Task: estimate the PET-OMAD-S (machine-learned potential) result for gamma-Cu3Sn.
Answer: unit cell volume 221.8 Å³ and number of atoms in the cell 16

Task: estimate the r²SCAN+D3(BJ)+SOC result for Hg3As2I2 [C2/m].
Answer: cell volume V 433.4 Å³ and number of formula units Z 2

Task: estimate the vdW-DF3-opt1 result for Mo3Ag [Cmmm, No. 65].
Answer: conventional cell volume 126.5 Å³ and number of formula units Z 2

Task: estimate the DFT (PBE) result for hexagonal TaB2.
Answer: cell volume V 27.69 Å³, number of formula units Z 1 and volume per atom 9.231 Å³